| Crystal | Symmetry | System | Theory | Remark | Result |
|---|---|---|---|---|---|
| MgNi4Sb | F-43m | - | DFT-r2SCAN | - | average DOS within approximately ±0.2 eV of the Fermi level 0.839 states/eV per atom |
| MnCoB2 | Pmc21 | - | mBEEF | - | average DOS within approximately ±0.2 eV of the Fermi level 0.361 states/eV per atom; spin polarization near EF -54.52 %; maximum local spin moment 2.216 μ_B |
| L12 AlCu3 | - | - | DFT-HSE06 | - | average DOS within approximately ±0.2 eV of the Fermi level 0.242 states/eV per atom; Fermi velocity averaged over the Fermi surface 12.94 10⁵ m/s |
| purple gold (AuAl2) | - | -2% biaxial strain in the (111) plane | SCAN | - | average DOS within approximately ±0.2 eV of the Fermi level 0.285 states/eV per atom; Fermi velocity averaged over the Fermi surface 11.04 10⁵ m/s; strain energy per atom 10.04 meV/atom; mean in-plane stress σ∥ (positive = tensile) -4.484 GPa |
| copper monoxide | P42/mmc | +4.5% shear strain between [001] and [100] | DFT-r2SCAN | - | average DOS within approximately ±0.2 eV of the Fermi level 0.539 states/eV per atom; Fermi velocity averaged over the Fermi surface 3.047 10⁵ m/s; strain energy per atom 0.530 meV/atom; shear component of the stress tensor 0.409 GPa |
| Mo2V(010) slab | Cmcm | 13.0 Å film | DFT (LDA) | doubtful: the k-mesh, or the interpolation on it, may be too coarse | average DOS within approximately ±0.2 eV of the Fermi level 0.753 states/eV per atom |
| P2Pt5(001) slab | C2/c | 7.3 Å film | DFT-PBEsol | - | average DOS within approximately ±0.2 eV of the Fermi level 0.527 states/eV per atom |
| AlIn2O6Ru | R-3 | on the lattice of Bi2RuAlO6 | rSCAN | - | average DOS within approximately ±0.2 eV of the Fermi level 0.222 states/eV per atom; spin polarization near EF -99.47 %; maximum local spin moment 0.863 μ_B |
| Ba2As | I4/mmm | (100) surface, 4.9 Å film | DFT-HSE06 | - | average DOS within approximately ±0.2 eV of the Fermi level 1.071 states/eV per atom |
| AgCo2Sb4 | R-3m | - | LAK | - | average DOS within approximately ±0.2 eV of the Fermi level 0.367 states/eV per atom |
| LuNiPb | P63mc | - | DFT-PBEsol | - | average DOS within approximately ±0.2 eV of the Fermi level 0.700 states/eV per atom |
| Al2PtTi | P4/mmm | - | DFT-HSE06 | - | average DOS within approximately ±0.2 eV of the Fermi level 0.266 states/eV per atom; Fermi velocity averaged over the Fermi surface 5.931 10⁵ m/s |
| PdIn | Cmcm | - | DFT-r2SCAN | - | average DOS within approximately ±0.2 eV of the Fermi level 0.330 states/eV per atom; G_VRH 18.43 GPa; Hill-averaged Young's modulus 52.18 GPa; ν (Hill average) 0.416; longitudinal acoustic velocity (polycrystalline average) 3.762 km s⁻¹; isotropic aggregate VS 1.428 km s⁻¹ |
| Al4CuNi2 | R-3m | - | r²SCAN+rVV10 | - | average DOS within approximately ±0.2 eV of the Fermi level 0.453 states/eV per atom |
| Cr2Sn | I4/mmm | - | DFT-HSE06 | - | average DOS within approximately ±0.2 eV of the Fermi level 0.513 states/eV per atom; Fermi velocity averaged over the Fermi surface 4.410 10⁵ m/s; G_VRH 106.4 GPa; Hill-averaged Young's modulus 270.2 GPa; elastic modulus C11 361.4 GPa; elastic modulus C12 101.4 GPa |
| Hf2MgN | C2/m | - | DFT-PBEsol | doubtful: it relaxed to a cell whose proportions differ from the given one's by over 8% | average DOS within approximately ±0.2 eV of the Fermi level 0.637 states/eV per atom; Fermi velocity averaged over the Fermi surface 3.448 10⁵ m/s |
| ErRbTe2 | R-3m | - | DFT (LDA) | - | average DOS within approximately ±0.2 eV of the Fermi level 4.404 states/eV per atom; Fermi velocity averaged over the Fermi surface 0.340 10⁵ m/s; spin polarization near EF -94.41 %; maximum local spin moment 2.561 μ_B |
| Al4Cu5Ni | Cm | - | DFT-HSE06 | - | average DOS within approximately ±0.2 eV of the Fermi level 0.231 states/eV per atom |
| rock-salt SnAs | Fm-3m | at 4 GPa | PBEsol+SOC | - | average DOS within approximately ±0.2 eV of the Fermi level 0.299 states/eV per atom; Fermi velocity averaged over the Fermi surface 15.45 10⁵ m/s |
| CoPt5 | P-62m | - | DFT-HSE06 | - | average DOS within approximately ±0.2 eV of the Fermi level 0.714 states/eV per atom; spin polarization near EF -65.06 %; maximum local spin moment 2.530 μ_B |
| Ge4SiC5 | R3m | - | GFN1-xTB (tight binding) | - | average DOS within approximately ±0.2 eV of the Fermi level 0.172 states/eV per atom |
| TiTa2Nb3 | P4/mmm | +1.5% uniaxial strain along [110] | OFR2 | - | average DOS within approximately ±0.2 eV of the Fermi level 1.656 states/eV per atom; strain energy per atom 1.236 meV/atom; uniaxial stress (tension positive) 1.435 GPa |
| MgNb2Pt4Zn | R-3m | - | DFT-HSE06 | - | average DOS within approximately ±0.2 eV of the Fermi level 0.467 states/eV per atom |
| EuGe2-type barium silicide | - | +1.5% biaxial strain in the (11-20) plane | N12-SX | - | average DOS within approximately ±0.2 eV of the Fermi level 0.207 states/eV per atom; Fermi velocity averaged over the Fermi surface 6.750 10⁵ m/s |